Computed values

Sc2Ta3Ir5 (space group Cmcm) by r2SCAN → unit cell volume (Z = 4) 673.2 Å³
AlGaRuZn (space group F4̄3m) by r2SCAN → unit-cell volume 222.0 Å³, number of formula units Z 4, volume per atom 13.88 Å³
Ca₂NiPd (space group Fm3̄m) by PBEsol → conventional cell volume (Z = 4) 319.7 Å³
Ir4BiSb3P4 (space group P1) by HSE06 → volume of the conventional unit cell (12 atoms) 223.4 Å³
L12 Al₃Li by r2SCAN → unit-cell volume 63.84 Å³, number of atoms in the cell 4
NiAl4 (space group Imma) by r2SCAN → cell volume 306.4 Å³, number of atoms in the cell 20
AlInS₄Sr (space group P4/nbm) by r2SCAN → unit-cell volume 358.0 Å³, number of atoms in the cell 14
Cl₉PbRb₃Sn₂ (space group P3̄m1) by r2SCAN+rVV10 → unit cell volume (Z = 1) 512.6 Å³
TiWN2 (space group R-3m) by PBE → cell volume (hexagonal axes, Z = 3) 119.0 Å³
AuC₄CoRb₄ (space group P3̄m1) by optB88-vdW → cell volume V 254.1 Å³, number of formula units Z 1, volume per atom 25.41 Å³
perovskite-type rubidium niobate (space group Amm2) by LDA → volume of the unit cell (Z = 2) 129.4 Å³
O₈SrTiV₂ (space group P3̄m1) by r2SCAN0 → conventional cell volume 171.9 Å³, number of formula units Z 1
CdZnTe2 (space group I-42d) by r2SCAN → cell volume V 507.2 Å³, number of atoms in the cell 16
BrClPb₃S₂ (space group Cm) by PBEsol → volume of the conventional unit cell 440.3 Å³, number of atoms in the cell 14
Y4Ti2Nb2O15 (space group Imm2) by r2SCAN → unit cell volume (46 atoms) 531.3 Å³, volume per atom 11.55 Å³
AgCl₂InO (space group Pmmn) by r2SCAN → volume of the unit cell 208.8 Å³, number of atoms in the cell 10, volume per atom 20.88 Å³
Li₂O₂Pd (space group Immm) by r2SCAN → unit cell volume 103.4 Å³, number of formula units Z 2
NbSb (space group P2₁3) by PBEsol → cell volume (Z = 4) 156.7 Å³
Be₄SSe₃ (space group P4̄3m) by LDA → volume of the conventional unit cell 125.2 Å³, number of formula units Z 1
delta-tantalum(III) nitride by PW91 → unit cell volume (8 atoms) 86.73 Å³
MoAg (space group Pmma) by SevenNet-0 (machine-learned potential) → unit cell volume 65.01 Å³, number of atoms in the cell 4
Be₃SeTe₃Zn (space group Pm) by PBEsol → unit cell volume 177.0 Å³, number of formula units Z 1
FHfLuO₃ (space group P1̄) by HSE06 → volume of the unit cell 148.8 Å³, number of formula units Z 2, volume per atom 12.40 Å³
CrLi₂O₈W₂ (space group P1̄) by r2SCAN+U → volume of the conventional unit cell 272.2 Å³, number of formula units Z 2, volume per atom 10.47 Å³
C₁₀H₁₂CoN₆O₆ (space group C2/c) by r2SCAN+rVV10 → unit cell volume 1291 Å³, number of formula units Z 4, volume per atom 9.220 Å³
Ge₄HfTaZr₂ (space group Pmmm) by PET-OMAD-S (machine-learned potential) → unit cell volume 143.8 Å³, number of formula units Z 1
AgPuF5 (space group C2/c) by r2SCAN → conventional cell volume 401.8 Å³, number of atoms in the cell 28, volume per atom 14.35 Å³
α-Si3N4 (space group P31c) by PBE → conventional cell volume 299.3 Å³, number of atoms in the cell 28, volume per atom 10.69 Å³
AlCo₆Ta (space group P6̄m2) by r2SCAN → unit cell volume (8 atoms) 93.24 Å³
Mg₂S₃TeZn₂ (space group P3m1) by PBEsol+U → volume of the unit cell 180.6 Å³, number of formula units Z 1
CGe₉ (space group R3m) by GFN1-xTB (tight binding) → cell volume (hexagonal axes) 661.4 Å³, number of formula units Z 3
AlCu₄Li (space group C2/m) by HISS (remark: doubtful: it relaxed to a cell whose proportions differ from the given one's by over 8%) → conventional cell volume 150.1 Å³, number of atoms in the cell 12